Formula & Space group & Functional & Result \\
\hline
CdCu2SiS4 & Pmn21 & r²SCAN & volume of the conventional unit cell (16 atoms) 305.8 Å³ \\
Cd2SSe & P4/mmm & GGA-PBEsol & volume of the conventional unit cell (4 atoms) 85.26 Å³ \\
PtTe & R-3m & LDA & volume of the conventional unit cell (hexagonal axes) 265.3 Å³; number of atoms in the cell 12 \\
BaLaCuO4 & I4mm & r²SCAN & volume of the conventional unit cell (14 atoms) 196.4 Å³; volume per atom 14.03 Å³ \\
AlGa$_3$Sb$_4$ & Pm & GGA-PBEsol & volume of the conventional unit cell 229.3 Å³; number of atoms in the cell 8; volume per atom 28.66 Å³ \\
Ni$_5$B$_3$ & P$\bar{1}$ & r²SCAN & volume of the conventional unit cell 134.7 Å³; number of atoms in the cell 16 \\
GdNa$_5$O$_4$ & Pmmn & r²SCAN & volume of the conventional unit cell (Z = 2) 323.8 Å³ \\
monoclinic KMnO₂ & P2/c, no. 13 & MACE-MPA-0 (machine-learned potential) & volume of the conventional unit cell (Z = 2) 111.5 Å³; volume per atom 13.93 Å³ \\
Bi$_2$SnSe$_4$ & Fmmm & PET-MAD-S 1.6 (machine-learned potential) & volume of the conventional unit cell 813.4 Å³; number of formula units Z 4; volume per atom 29.05 Å³ \\
RbFeSBr2 & Immm & r2SCAN+rVV10 & volume of the conventional unit cell (20 atoms) 615.8 Å³ \\
CuNaRb$_3$I$_5$ & Imm2 & MACE-MPA-0 (machine-learned potential) & volume of the conventional unit cell (20 atoms) 816.4 Å³ \\
Ag & Pmmm & r2SCAN+rVV10 & volume of the conventional unit cell (53 atoms) 915.8 Å³ \\
TaB & P2$_1$/m & GGA-PBEsol & volume of the conventional unit cell (4 atoms) 44.50 Å³ \\
CSi$_3$ & R3m & r²SCAN & volume of the conventional unit cell (hexagonal axes) 176.5 Å³; number of atoms in the cell 12 \\
NiAs2 & C2/c & r2SCAN+rVV10 & volume of the conventional unit cell 208.2 Å³; number of atoms in the cell 12 \\
ZrHf$_2$Ge & Cmcm & r²SCAN & volume of the conventional unit cell 331.4 Å³; number of atoms in the cell 16 \\
trirutile TiLi$_2$F$_6$ & - & HSE & volume of the conventional unit cell 194.2 Å³; number of atoms in the cell 18 \\
SiS$_2$ & P6$_3$22 & HSE & volume of the conventional unit cell 336.5 Å³; number of atoms in the cell 12 \\
Au$_4$YP$_2$F & P1 & r2SCAN+rVV10 & volume of the conventional unit cell (72 atoms) 1323 Å³; volume per atom 18.37 Å³ \\
Bi$_6$Sn$_3$Sb$_2$As & C2/m & GGA-PBEsol & volume of the conventional unit cell (Z = 2) 721.2 Å³ \\
anti-ThCr2Si2-type BiLa$_2$O$_2$ & - & r²SCAN & volume of the conventional unit cell 236.9 Å³; number of atoms in the cell 10 \\
ZnGaInO$_4$ & R3m & r²SCAN & volume of the conventional unit cell (hexagonal axes) 246.2 Å³; number of formula units Z 3 \\
Al$_3$SnGd & I4mm & LDA+U & volume of the conventional unit cell (Z = 2) 211.0 Å³; volume per atom 21.10 Å³ \\
GeSnSi$_2$O$_8$ & P3 & MACE-MPA-0+D3(BJ) (machine-learned potential) & volume of the conventional unit cell (12 atoms) 219.4 Å³ \\
Zn$_2$Hg$_2$MgS$_5$ & I$\bar{4}$m2 & r²SCAN & volume of the conventional unit cell 452.5 Å³; number of atoms in the cell 20 \\
Be5Ge2Si3N10 & C222 & r²SCAN & volume of the conventional unit cell 345.6 Å³; number of formula units Z 2 \\
SrRa$_4$O$_5$ & I4/m & PET-MAD-S 1.6 (machine-learned potential) & volume of the conventional unit cell (Z = 2) 445.6 Å³ \\
Nb$_4$CN$_3$ & P$\bar{3}$m1 & GGA-PBEsol & volume of the conventional unit cell (8 atoms) 86.39 Å³ \\
W$_2$ScC$_3$ & P6$_3$/mmc & r²SCAN & volume of the conventional unit cell (12 atoms) 129.1 Å³ \\
W$_3$MoO$_{12}$ & Cm & rev-vdW-DF2 & volume of the conventional unit cell 407.5 Å³; number of formula units Z 2; volume per atom 12.73 Å³ \\
VWC$_2$ & Pmm2 & PET-OMat-S (machine-learned potential) & volume of the conventional unit cell (Z = 1) 39.61 Å³ \\
HgZn3O4 & P3m1 & GGA-PBE & volume of the conventional unit cell 109.0 Å³; number of atoms in the cell 8 \\